Calculated properties

At the r²SCAN level, orthorhombic BiSc2TaO8 [Cmmm, No. 65] shows a C44 of 77.5 GPa, a C55 of 107 GPa and a C66 of 36.4 GPa.

At the r²SCAN level, CaIrIn4 [Pmma] shows a C44 of 46.8 GPa, a C55 of 43.2 GPa and a C66 of 47.9 GPa.

According to r2SCAN+rVV10, monoclinic C9H6F3NOS [P2_1, No. 4] has a C44 of 7.0 GPa, a C55 of 7.0 GPa, a C66 of 7.1 GPa, a C15 of 0.4 GPa, a C25 of -2.3 GPa and a C35 of 3.7 GPa.

At the r²SCAN level, orthorhombic Ir7Zn5B3 [Pmma, No. 51] shows a C44 of 87.7 GPa, a C55 of 75.6 GPa and a C66 of 88.0 GPa.

At the r²SCAN level, tetragonal IrIn2Ga [I4_1/amd, No. 141] shows a C11 of 169 GPa, a C12 of 20.1 GPa, a C13 of 12.1 GPa, a C33 of 218 GPa, a C44 of 15.3 GPa and a C66 of 5.6 GPa.

According to r²SCAN, tetragonal CaAu2Zn2 [I4/mmm, No. 139] has a C11 of 81.0 GPa, a C12 of 68.0 GPa, a C13 of 77.2 GPa, a C33 of 132 GPa, a C44 of 21.7 GPa and a C66 of 20.8 GPa.

At the r2SCAN+rVV10 level, triclinic Au(AsF6)2 [P-1, No. 2] shows a C11 of 23.2 GPa, a C12 of 10.9 GPa, a C13 of 15.6 GPa, a C22 of 49.0 GPa, a C23 of 16.5 GPa and a C33 of 37.6 GPa.

According to r²SCAN, Er2Ni21B6 [Fm-3m] has a C11 of 327 GPa, a C12 of 168 GPa and a C44 of 90.2 GPa.